Crystal  Space group  Theory  Result
TiSb2  I4/mcm  DFT (PBE)  volume of the unit cell (Z = 4) 262.4 Å³
La2ScAlO6  #8  SevenNet-l3i5 (machine-learned potential)  volume of the conventional unit cell (Z = 2) 310.2 Å³
rutile manganese(II) fluoride  #136  r2SCAN+U  unit cell volume (6 atoms) 79.26 Å³
Ti2FeCo  #123  MACE-MPA-0 (machine-learned potential)  unit-cell volume (4 atoms) 52.51 Å³
Sr3SSe2  #164  r2SCAN meta-GGA  unit-cell volume (Z = 1) 178.9 Å³; volume per atom 29.81 Å³
ordered Na0.5Li0.5Ge  #44  DFT (PBEsol)  cell volume 205.9 Å³; number of atoms in the cell 8; volume per atom 25.73 Å³
SrGa2Se4  Cccm  r2SCAN+rVV10  cell volume V (28 atoms) 743.4 Å³; volume per atom 26.55 Å³
In6Se5  C2/m  DFT (PBEsol)  unit cell volume (Z = 2) 561.4 Å³; volume per atom 25.52 Å³